DFT results

Crystal, Symmetry, Functional, Fröhlich binding energy for holes [meV], Fröhlich polaron binding energy E_p (electron) [meV]
orthorhombic SrHfO3, No. 62, r²SCAN, 589, 181